Calculated properties

formula, space group, case, method, remark, result
Nb-Co compound NbCo5, F-43m, -, PBEsol, -, density of electronic states g(E) within roughly 0.4 eV on either side of the Fermi level 1.407 states/eV per atom; spin polarization near the Fermi level -59.08 %; maximum site-projected spin moment 1.567 μB
R3m GeTe(11-20) on P63/mmc BN(0001), -, -, r2SCAN+rVV10 with HSE06 band edges, -, VBM of GeTe relative to BN 2.14 eV; CBM of GeTe relative to BN -2.67 eV
K6HBr3Cl2, C2/m, -, r2SCAN+rVV10, -, "hole effective mass mh* at 14° from the (001) normal 14 m0; m*h,b 41 m0; hole effective mass mh* at 14° from [100] 45 m0"
GeC, C2/m, -, r2SCAN+rVV10, -, volume 16.1 Å3/atom
HgBHS, R3m, -, r2SCAN+rVV10, -, volume 15.8 Å3/atom
half-Heusler TaRuSb, -, "oxygen atom occupying an antimony lattice site, in the growth that favours it most", r2SCAN with HSE06 band edges, further charges may be stable, E_form at the VBM (q = +1) 6.43 eV; E_form at the VBM (q = 0) 6.16 eV; E_form at the VBM (q = -1) 6.74 eV; E_form at the VBM (q = -2) 7.84 eV; E_form at the VBM (q = -3) 8.92 eV
Ni-Ir-Pt compound Ni4IrPt3, C2/m, -, r2SCAN, -, density of states at the Fermi level with spin-orbit coupling 1.03 per eV per atom; binding energy per atom relative to free atoms (SOC included) 5.08 eV atom⁻¹
C5H8LiNO4, P1, -, r2SCAN+rVV10, -, mdh* 6.2 m0; VB effective density of states at 300 K 3.9e+20 per cm³; E(VB) − E(VB−1) 0.07 eV
Y4Bi2TeSe, P2/m, -, r2SCAN+rVV10, -, elastic stiffness C11 117 GPa; elastic stiffness C12 34.3 GPa; elastic stiffness C13 51.0 GPa; elastic stiffness C22 116 GPa; elastic stiffness C23 49.9 GPa; elastic stiffness C33 101 GPa
scandium iridium selenide Sc7Ir2Se2, Imm2, -, r2SCAN, -, elastic stiffness C44 32.9 GPa; elastic stiffness C55 53.3 GPa; elastic stiffness C66 57.7 GPa
Ti-Fe compound Ti3Fe2, P4/mmm, -, r2SCAN, -, nearest-neighbour Ti–Fe distance 2.55 Å; minimum Ti–Ti interatomic distance 2.84 Å
amorphous Sn62Ge16In11Zn11 oxide, -, -, r2SCAN+rVV10, a learned potential made the glass; this method failed its lab check; its conductivities tend to be low, Allen-Feldman thermal conductivity at 300 K 0.760 W/mK; thermal diffusivity coefficient at 300 K 0.311 mm²/s
rubidium cerium yttrium telluride Rb3Ce2YTe6, C2/m, at 600 K, r2SCAN+rVV10, -, "single-grain lattice thermal conductivity κl (a axis, 100 nm grain) 1.2 W/mK; b-axis lattice thermal conductivity of a single 100 nm grain 1.1 W/mK; c-axis lattice thermal conductivity of a single 100 nm grain 0.81 W/mK"
Ho-Mg-Co compound HoMg2Co9, R-3m, -, r2SCAN, -, crystal density 7.67 g/cm³; energy above the convex hull of competing phases 21 meV atom⁻¹; DOS at the Fermi level 0.67 per eV per atom
SrBON, P21/c, "(10-2) surface, terminated by O over B", r2SCAN, -, calculated surface electronic gap 2.68 eV
potassium lead chloride KPb2Cl5, P21/c, -, r2SCAN+SOC, -, spin-splitting energy ΔE (VB) 0.00 meV; coefficient α of the SOC-induced valence-band spin splitting 0.00 eV Å; conduction-band spin splitting 0.00 meV; spin-splitting strength α in the conduction band 0.00 eV Å